First-principles data

According to DFT-HSE06, BeZnSe2 (space group R3m, No. 160) (+3% uniaxial strain along [0001]) has a computed energy gap of 3.1 eV.
According to DFT-HSE06, Tl3Mg2VF9 (space group P-3m1, No. 164) has a computed energy gap of 2.9 eV.
According to r²SCAN+U, FeTiO4 (space group I-4m2) has an elastic stiffness C11 of 342 GPa, an elastic stiffness C12 of 92.8 GPa, an elastic stiffness C13 of 123 GPa, an elastic stiffness C33 of 188 GPa, an elastic stiffness C44 of 51.1 GPa and an elastic stiffness C66 of 57.3 GPa.
According to r²SCAN shifted to the HSE06 gap, FrCuF5 (space group Immm, No. 71) has a computed excess of the optical onset over the energy gap of 0.07 eV, a direct absorption edge (α = 10 μm⁻¹) of 2.57 eV, an α_dir(589 nm) of 0.00 per μm and an ideal PCE at 0.5 μm absorber thickness (direct transitions only) of 11.0 %.
At the r²SCAN+rVV10 level, PbLa2Br2 (space group R-3m, No. 166) shows a hole effective mass in the ab plane of 0.93 m_e and a hole eff. mass (c direction) of 14 m_e.
According to DFT-HSE06, Cs3VCl7 (space group P4/mbm, No. 127) has a computed energy gap of 1.9 eV.
At the DFT-r2SCAN level, Pd2InSb (space group P-6m2) shows an elastic stiffness C11 of 138 GPa, an elastic stiffness C12 of 111 GPa, an elastic stiffness C13 of 91.1 GPa, an elastic stiffness C33 of 174 GPa and an elastic stiffness C44 of 58.9 GPa.
According to r²SCAN+U, ZnMnF6 (space group P-31c) (at 300 K) has a phonon frequency below which 50% of the heat is carried of 58 cm-1 and a phonon frequency below which 90% of the heat is carried of 158 cm-1.
According to HSEsol, Zn2NiRe2TeO14 (space group P-31c, No. 163) has a computed energy gap of 3.0 eV.
According to DFT-r2SCAN, Pt2Al (space group Pmma, No. 51) has a DOS(EF) of 0.17 per eV per atom.
At the r²SCAN+rVV10 level, Rb2LaYS4 (space group P2/m, No. 10) shows a mean atoms-in-molecules (AIM) basin volume for Rb of 27.9 Å3, a mean atoms-in-molecules (AIM) basin volume for La of 21.1 Å3, a mean atoms-in-molecules (AIM) basin volume for Y of 15.0 Å3 and a mean atoms-in-molecules (AIM) basin volume for S of 34.4 Å3.
At the DFT-HSE06 level, K3SbO (space group P-1, No. 2) shows a computed minimum direct energy gap of 1.51 eV and a computed band gap with SOC of 1.36 eV.